First-principles data

We ran OFR2 on neutral V_{Rh} in PdRh2Se4 (space group I41/amd) (28-atom simulation cell, with respect to the elemental phases) (remark: doubtful: it includes the strain energy of another functional's geometry) and found that its formation enthalpy is 2.31 eV.
We ran DFT (r2SCAN) on neutral V_{S} in monoclinic Cu2SiS3 (under S-rich growth conditions, 4a site at x = 0.37, y = 0.42, z = 0.12) and found that its formation enthalpy is 2.37 eV.